Calculated properties

Crystal; Symmetry; Functional; Result
Al2In2Ba; I4/mmm, no. 139; r2SCAN meta-GGA; "cell volume V 266.5 Å³; number of atoms in the cell 10"
OsAg3Br9; Cc, no. 9; r2SCAN+rVV10; "volume of the conventional unit cell 1479 Å³; number of formula units Z 4"
Y3GeC; Pm-3m, no. 221; rSCAN; "cell volume V 110.8 Å³; number of atoms in the cell 5"
rock salt GeC; -; PET-OMat-S (machine-learned potential); "conventional cell volume (Z = 4) 84.04 Å³; volume per atom 10.51 Å³"
zinc blende ZnS; F-43m, no. 216; SCAN; "unit cell volume (Z = 4) 154.9 Å³; volume per atom 19.37 Å³"
SnPbTe2; R-3m, no. 166; PET-MAD-S 1.6 (machine-learned potential); unit-cell volume (hexagonal axes, 12 atoms) 406.6 Å³
YAu2Cd; Fm-3m; r2SCAN meta-GGA; "volume of the unit cell 332.7 Å³; number of atoms in the cell 16; volume per atom 20.79 Å³"
PdZrSi2; P4/mmm, no. 123; DFT (PBE); "cell volume 63.63 Å³; number of atoms in the cell 4; volume per atom 15.91 Å³"
Zn2BeSe3; P3m1, no. 156; DFT (PBEsol); conventional cell volume (Z = 1) 123.2 Å³
ZrKTe2; R3m, no. 160; MACE-MPA-0 (machine-learned potential); "unit cell volume (hexagonal axes) 386.9 Å³; number of formula units Z 3; volume per atom 32.24 Å³"
smithsonite (ZnCO3); R-3c; vdW-DF2; "volume of the conventional unit cell (hexagonal axes, Z = 6) 305.1 Å³; volume per atom 10.17 Å³"
ordered Hf0.5Zr0.5Se2; P-4m2, no. 115; DFT (PBEsol); unit-cell volume (6 atoms) 138.5 Å³
α-quartz BeF2; P3_121, no. 152; DFT-LDA; "volume of the conventional unit cell 91.56 Å³; number of atoms in the cell 9; volume per atom 10.17 Å³"
Cs4ON10; C2, no. 5; r2SCAN+rVV10; "volume of the unit cell 2569 Å³; number of atoms in the cell 120"
ordered In0.6Al0.4P0.4Sb0.6; R3m, no. 160; DFT (PBEsol); volume of the conventional unit cell (hexagonal axes, 30 atoms) 856.9 Å³
CoAl2Ni; Cm; SevenNet-l3i5 (machine-learned potential); unit cell volume (8 atoms) 97.28 Å³